Formula  Space group  Case  Functional  Result
Hf$_{3}$Zr$_{3}$TiN$_{7}$  I4mm  P atom occupying a N lattice site (site 5 of 7), 14.3% P substitution  PBEsol+DMFT  largest screened d-shell local moment in the paramagnetic phase 0.113 Bohr magnetons; highest instantaneous on-site magnetic moment of the d electrons 1.410 Bohr magnetons
Mg3Pd4Ga  I4/mmm  (101) surface, ending in Mg over Pd and Mg  r²SCAN  vacuum work function 3.6 eV